Simulation summary

Formula  Space group  Theory  Result
Fr₂WI₆  Fm3̄m  r²SCAN+U+rVV10  energy separation to the next valence band of the same spin 0.00 eV
CeMoBO₆  P2₁/c  r²SCAN+U  energy separation to the next valence band of the same spin 0.00 eV; depth of the opposite-spin valence-band top below the VBM 2.55 eV
Tl2NpO2F4  C2/m  r2SCAN  energy separation to the next valence band of the same spin 0.85 eV; depth of the opposite-spin valence-band top below the VBM 0.72 eV
Cs₆ZnCoO₅  Cm  r²SCAN+U+rVV10  energy separation to the next valence band of the same spin 0.38 eV; depth of the opposite-spin valence-band top below the VBM 0.20 eV
Na3Eu2(BO3)3  Amm2  r2SCAN  energy separation to the next valence band of the same spin 0.00 eV
CsBe₂MnCl₈  P1̄  r²SCAN+U+rVV10  energy separation to the next valence band of the same spin 0.16 eV; depth of the opposite-spin valence-band top below the VBM 0.20 eV
Ce₂PuO₄Se  P4/mmm  r²SCAN+U  energy separation to the next valence band of the same spin 0.08 eV
NaLiCuF₄  Imma  r2SCAN  energy separation to the next valence band of the same spin 0.39 eV